Crystal, Space group, Theory, Result
Tl2Cu(CO3)2, P21/c, r2SCAN+U, nearest neighbours (C–O) 1.27 Å; nearest neighbours (Cu–O) 1.96 Å; nearest neighbours (Tl–O) 2.59 Å
Sc4Ga5Al, P4/m, r2SCAN meta-GGA, nearest neighbours (Ga–Ga) 2.48 Å; nearest neighbours (Ga–Al) 2.61 Å; nearest neighbours (Sc–Ga) 2.79 Å
Zr2La2O5Se2, I4/mmm, r2SCAN meta-GGA, nearest neighbours (Zr–O) 1.95 Å; nearest neighbours (La–O) 2.61 Å; nearest neighbours (La–Se) 3.05 Å
C19H16F4O, P-1, r2SCAN+rVV10, nearest neighbours (C–H) 1.08 Å; nearest neighbours (C–C) 1.21 Å; nearest neighbours (C–F) 1.33 Å; nearest neighbours (C–O) 1.33 Å
AmPuO3, Pnma, r2SCAN meta-GGA, nearest neighbours (Pu–O) 2.25 Å; nearest neighbours (Am–O) 2.38 Å
Rh3CoSc4, P4/mmm, r2SCAN meta-GGA, nearest neighbours (Sc–Co) 2.73 Å; nearest neighbours (Sc–Rh) 2.77 Å
Rh2TaTi3, P4/mmm, r2SCAN meta-GGA, nearest neighbours (Ti–Rh) 2.66 Å; nearest neighbours (Ti–Ta) 2.80 Å
YAlO3, R-3c, r2SCAN meta-GGA, nearest neighbours (Al–O) 1.89 Å; nearest neighbours (Y–O) 2.24 Å
ZrKRbO3, C2/c, r2SCAN meta-GGA, nearest neighbours (Zr–O) 1.93 Å; nearest neighbours (K–O) 2.60 Å; nearest neighbours (Rb–O) 3.00 Å
C12H12I2N2Zn, C2/c, r2SCAN+rVV10, nearest neighbours (H–C) 1.08 Å; nearest neighbours (N–C) 1.34 Å; nearest neighbours (N–Zn) 2.03 Å; nearest neighbours (Zn–I) 2.55 Å
AgPt2Mg3Y3, P-62m, r2SCAN meta-GGA, nearest neighbours (Mg–Ag) 2.76 Å; nearest neighbours (Mg–Pt) 2.86 Å; nearest neighbours (Y–Pt) 3.02 Å
Cu2TeBr8, C2/m, r2SCAN+rVV10, nearest neighbours (Cu–Br) 2.33 Å; nearest neighbours (Te–Br) 2.70 Å
AlVB4, P6/mmm, r2SCAN meta-GGA, nearest neighbours (B–B) 1.70 Å; nearest neighbours (V–B) 2.35 Å; nearest neighbours (Al–B) 2.36 Å
Rb3HTe2O8, C2/m, r2SCAN meta-GGA, nearest neighbours (H–O) 1.22 Å; nearest neighbours (Te–O) 1.81 Å; nearest neighbours (Rb–O) 2.84 Å
BiMnO(PO4), P21/c, r2SCAN+U, nearest neighbours (P–O) 1.54 Å; nearest neighbours (Mn–O) 2.10 Å; nearest neighbours (Bi–O) 2.14 Å
Ga3Cu4RhLa2, P-4m2, r2SCAN meta-GGA, nearest neighbours (Cu–Ga) 2.44 Å; nearest neighbours (Rh–Cu) 2.52 Å; nearest neighbours (La–Cu) 3.16 Å